formula & space group & theory & result \\
\hline
Co7Ni5 & Pmm2 & r2SCAN + SOC & MAE 0.022 meV per magnetic atom; hardness parameter κ 0.43; theoretical maximum energy product 423 kJ/m³; μ₀M_spin 1.51 T \\
Rb$_2$Mn$_3$O$_4$ & No. 15 & r2SCAN + SOC & MAE 0.010 meV per magnetic atom \\